{"formula": "TlI", "sg": "Cmcm", "xc": "rev-vdW-DF2", "unit cell volume [Å³]": 313.0, "number of atoms in the cell": 8}
{"formula": "forsterite (Mg2SiO4)", "sg": "Pnma", "xc": "rigid-ion Morse (force field)", "unit cell volume (Z = 4) [Å³]": 296.4}
{"formula": "SrGe4O9", "sg": "P321", "xc": "DFT-HSE06", "unit cell volume [Å³]": 537.2, "number of formula units Z": 3, "volume per atom [Å³]": 12.79}
{"formula": "beta-Sn", "sg": "I41/amd", "xc": "PET-OMAD-S (machine-learned potential)", "unit cell volume (4 atoms) [Å³]": 107.1}
{"formula": "Sc3Cu2Ag3", "sg": "P-62m", "xc": "DFT-r2SCAN", "unit cell volume (8 atoms) [Å³]": 143.8}
{"formula": "RuTiAl", "sg": "I4mm", "xc": "DFT-r2SCAN", "unit cell volume (Z = 2) [Å³]": 88.12, "volume per atom [Å³]": 14.69}
{"formula": "ZnTe", "sg": "Pmmn", "xc": "DFT-PBEsol", "unit cell volume (12 atoms) [Å³]": 363.1}
{"formula": "Sr3PbTe4", "sg": "P4/mmm", "xc": "DFT-PBEsol", "unit cell volume [Å³]": 283.6, "number of formula units Z": 1, "volume per atom [Å³]": 35.46}
{"formula": "RbNaCdTe2", "sg": "Cccm", "xc": "vdW-DF-cx", "unit cell volume [Å³]": 708.1, "number of atoms in the cell": 20}
{"formula": "Ti2Mo3Mn6In", "sg": "Immm", "xc": "DFT-r2SCAN", "unit cell volume [Å³]": 363.4, "number of formula units Z": 2}
{"formula": "Ga2AsN", "sg": "P-4m2", "xc": "DFT-PBEsol", "unit cell volume (Z = 1) [Å³]": 65.62}
{"formula": "YRuGeSb", "sg": "Immm", "xc": "DFT-r2SCAN", "unit cell volume [Å³]": 668.8, "number of atoms in the cell": 32}
{"formula": "A15 Ti3Pd", "xc": "EAM (force field)", "unit cell volume [Å³]": 140.5, "number of atoms in the cell": 8}
{"formula": "CsYP2Se4S3", "sg": "C2", "xc": "r²SCAN+rVV10", "unit cell volume [Å³]": 631.8, "number of atoms in the cell": 22, "volume per atom [Å³]": 28.72}
{"formula": "Ba2Mn2Sb3Bi", "sg": "I4mm", "xc": "PET-OMat-S (machine-learned potential)", "unit cell volume (Z = 2) [Å³]": 502.3}
{"formula": "ZnTiO3", "sg": "Cmc21", "xc": "rigid-ion Morse (force field)", "remark": "doubtful: it relaxed to a cell whose proportions differ from the given one's by over 8%", "unit cell volume (20 atoms) [Å³]": 205.9}
{"formula": "KSnH", "sg": "Ama2", "xc": "DFT-HSE06", "unit cell volume (12 atoms) [Å³]": 338.2}
{"formula": "Ti2MnPt2CuIn2", "sg": "P-4m2", "xc": "DFT-PBEsol", "unit cell volume (8 atoms) [Å³]": 124.0}
{"formula": "BiCuOS", "sg": "P4/nmm", "xc": "DFT-r2SCAN", "unit cell volume (Z = 2) [Å³]": 128.4}
{"formula": "Co2GeSi", "sg": "P21", "xc": "DFT-PBE", "unit cell volume [Å³]": 93.64, "number of formula units Z": 2, "volume per atom [Å³]": 11.70}
{"formula": "Mg7Rh2Sn2", "sg": "Immm", "xc": "DFT-r2SCAN", "unit cell volume (22 atoms) [Å³]": 429.7}
{"formula": "KRuHCl6", "sg": "P-1", "xc": "r²SCAN+rVV10", "unit cell volume (9 atoms) [Å³]": 203.3}
{"formula": "LaPdIrGe2", "sg": "I-4m2", "xc": "LAK", "unit cell volume (10 atoms) [Å³]": 199.8}
{"formula": "Li2TlBiI4Br2", "sg": "P1", "xc": "PBEsol+D3(BJ)", "unit cell volume [Å³]": 335.6, "number of formula units Z": 1}
{"formula": "LiAgSr2Br6", "sg": "R3", "xc": "r²SCAN+rVV10", "unit cell volume (hexagonal axes) [Å³]": 912.3, "number of formula units Z": 3}
{"formula": "Sn3GeS4Se4", "sg": "Pm", "xc": "r²SCAN+D3(BJ)", "unit cell volume [Å³]": 286.6, "number of formula units Z": 1, "volume per atom [Å³]": 23.88}
{"formula": "GaAl5Sb5As", "sg": "Cm", "xc": "DFT-r2SCAN", "unit cell volume [Å³]": 677.3, "number of formula units Z": 2}
{"formula": "Co3Ni2", "sg": "R-3m", "xc": "DFT-HSE06", "unit cell volume (hexagonal axes, 15 atoms) [Å³]": 169.0}
{"formula": "cristobalite-type BAsO4", "xc": "WC", "unit cell volume [Å³]": 139.8, "number of formula units Z": 2}
{"formula": "LiCe2Os3", "sg": "C2/m", "xc": "DFT-r2SCAN", "unit cell volume [Å³]": 217.3, "number of atoms in the cell": 12}
{"formula": "Mg2Ni3Al", "sg": "P63/mmc", "xc": "DFT-r2SCAN", "unit cell volume [Å³]": 161.8, "number of atoms in the cell": 12}
{"formula": "Hg2CdTe3", "sg": "Cc", "xc": "r²SCAN+rVV10", "unit cell volume [Å³]": 832.6, "number of atoms in the cell": 24, "volume per atom [Å³]": 34.69}